Simulation summary

At the r2SCAN level, PtPd<sub>2</sub>Fe [P4/mmm] shows an energy above the ground-state hull of 3 meV atom⁻¹, a cohesion energy of 4.85 eV/atom, a total density of states (TDOS) at E<sub>F</sub> of 0.62 per eV per atom, a bare linear specific-heat coefficient γ<sub>b</sub> of 5.84 mJ/(mol K²), a mass density of 13.29 g cm⁻³ and a ΔE<sub>f</sub> with SOC of -0.204 eV/atom.
According to PBEsol+DMFT, Pd<sub>2</sub>LaSi [R-3m] has a linear specific heat coefficient γ of 4.924 mJ/(mol K²).
According to r2SCAN, RuMnTi<sub>2</sub> [P4/mmm] has an energy above the ground-state hull of 3 meV atom⁻¹, a cohesion energy of 5.21 eV/atom, a total density of states (TDOS) at E<sub>F</sub> of 0.48 per eV per atom, a bare linear specific-heat coefficient γ<sub>b</sub> of 4.56 mJ/(mol K²) and a mass density of 7.47 g cm⁻³.
According to r2SCAN, GaNiCoFe [F-43m] has an energy above the ground-state hull of 54 meV atom⁻¹, a cohesion energy of 4.48 eV/atom, a total density of states (TDOS) at E<sub>F</sub> of 0.45 per eV per atom, a bare linear specific-heat coefficient γ<sub>b</sub> of 4.24 mJ/(mol K²) and a mass density of 8.60 g cm⁻³.
According to r2SCAN, Ir<sub>6</sub>CrW<sub>5</sub> [Immm] has an energy above the ground-state hull of 32 meV atom⁻¹, a cohesion energy of 7.43 eV/atom, a total density of states (TDOS) at E<sub>F</sub> of 0.44 per eV per atom, a bare linear specific-heat coefficient γ<sub>b</sub> of 12.5 mJ/(mol K²), a mass density of 20.05 g cm⁻³ and a ΔE<sub>f</sub> with SOC of -0.254 eV/atom.
According to r2SCAN, AgS [C2/c] has an energy above the ground-state hull of 60 meV atom⁻¹, a cohesion energy of 2.96 eV/atom, a total density of states (TDOS) at E<sub>F</sub> of 0.36 per eV per atom, a bare linear specific-heat coefficient γ<sub>b</sub> of 1.72 mJ/(mol K²) and a mass density of 5.83 g cm⁻³.
At the PBEsol+DMFT level, RuIrLa<sub>4</sub>Ca<sub>4</sub> [I4/mmm] shows a linear specific heat coefficient γ of 18.65 mJ/(mol K²).
According to r2SCAN, SnNi<sub>12</sub>B<sub>5</sub> [Immm] has an energy above the ground-state hull of 87 meV atom⁻¹, a cohesion energy of 5.19 eV/atom, a total density of states (TDOS) at E<sub>F</sub> of 0.52 per eV per atom, a bare linear specific-heat coefficient γ<sub>b</sub> of 22.1 mJ/(mol K²), a mass density of 8.43 g cm⁻³ and a ΔE<sub>f</sub> with SOC of -0.190 eV/atom.